{"formula": "trigonal PaHgAgBr6", "sg": "P-31c", "xc": "r2SCAN+rVV10", "number of 4d electrons per silver atom in filled states": 9.9, "centroid of the occupied Ag 4d PDOS (E_VBM = 0) [eV]": -2.70, "number of 5d electrons per mercury atom in filled states": 10, "centroid of the occupied Hg 5d PDOS (E_VBM = 0) [eV]": -4.14, "number of 6d electrons per protactinium atom in filled states": 2.6, "number of 5f electrons per protactinium atom in filled states": 1.7}
{"formula": "LaYSc", "sg": "P3m1", "xc": "DFT (r2SCAN)", "number of 5d electrons per lanthanum atom in filled states": 2.6, "EF-referenced center of mass of the occupied La 5d partial DOS [eV]": -1.05, "number of 4f electrons per lanthanum atom in filled states": 0.1, "EF-referenced center of mass of the occupied La 4f partial DOS [eV]": -0.56, "number of 4d electrons per yttrium atom in filled states": 2.1, "EF-referenced center of mass of the occupied Y 4d partial DOS [eV]": -0.86}